Calculated properties

AlGa4N5 (I-4m2) (under an applied pressure of 8 GPa) was studied in DFT-PBEsol (remark: without LO-TO splitting), where its highest phonon wavenumber at q = 0 (without LO–TO splitting) equals 794 cm⁻¹.
Zn8PtRh2 (Immm) was studied in DFT (r2SCAN), where its Bader partial charge averaged over Rh sites equals -0.80 e, its Bader partial charge averaged over Pt sites equals -1.12 e and its Bader partial charge averaged over Zn sites equals 0.34 e.
Within DFT (r2SCAN), AlZn3Ir2Ca2 (Cm) is found to have a reflectivity for light of wavelength 450 nm of 58 %, a reflectivity for light of wavelength 550 nm of 60 %, a reflectivity for light of wavelength 633 nm of 58 % and a reflectivity for light of wavelength 650 nm of 58 %.
Within r²SCAN+rVV10, AuCuGeSe3 (Cc) is found to have a calculated bandgap energy of 1.16 eV.
VNiInBr6 (P312) was studied in hybrid DFT (HSE06) (remark: not the ground state), where its mean atomic volume equals 27.3 Å³/atom.
A substitutionally disordered alloy of AlxHf1−xB2 (x = 0.75) (P6/mmm) was studied in DFT (r2SCAN), where its heat of mixing equals 69.5 meV per atom, its enthalpic interaction parameter equals 1.112 eV per shared site, its mass density equals 5.37 g/cc and its excess volume relative to Vegard's law equals 1.3 %.
NiGe3 (P-3m1) was studied in DFT (r2SCAN), where its formation energy equals -0.07 eV/atom.
BeHgO2 (I-42d) was studied in DFT (r2SCAN) (remark: has imaginary modes), where its high-frequency relative permittivity equals 6.16, its optical refractive index equals 2.48, its birefringence magnitude equals 0.100, its sub-gap reflectivity R equals 0.181, its electronic polarizability α_e equals 6.53 Å³ per formula unit and its highest polar longitudinal optical phonon frequency equals 809 cm⁻¹.
Cd2CaBr6 (C2/m) was studied in r²SCAN+rVV10, where its electron m* (∥ b) equals 0.33 mₑ, its m_e* at 13° from the ab-plane normal equals 0.36 mₑ and its effective mass m_n* for electrons 13° away from the a axis equals 0.41 mₑ.
NiIrMnNb (Pmmm) was studied in r²SCAN+rVV10, where its formation energy equals -0.38 eV/atom.
Within r²SCAN+U, FeGeF4 (Pmn2_1) is found to have a mass density of 3.92 g/cc.
Within SG4, Hg4Cu3Au (P4/mmm) is found to have a DOS near E_F (about ±0.2 eV) of 0.273 states/eV per atom.
Within r²SCAN+rVV10, Tl5SbSe6 (C2/m) is found to have a Bader partial charge averaged over Tl sites of 0.64 e, a Bader partial charge averaged over Sb sites of 1.03 e and a Bader partial charge averaged over Se sites of -0.70 e.
Within r²SCAN with HSE06 band edges, a vacancy on the Si sublattice in KSi2P3 (C2/c) (4e site (0, 0.06, 0.25)) (remark: further charges may be stable) is found to have a transition level ε(0/+2) measured from the VBM of 0.34 eV, a transition level ε(0/+2) measured down from the CBM of 1.34 eV, a transition level ε(−2/0) measured from the VBM of 1.64 eV and a transition level ε(−2/0) measured down from the CBM of 0.04 eV.
Within hybrid DFT (HSE06), Ni6Ti7 (R-3m) (+0.75% (0001) biaxial strain) is found to have a calculated bandgap energy of 0.00 eV.
LaNiSn (P63/mmc) was studied in PET-OMat-S (machine-learned potential), where its B_0 equals 63 GPa.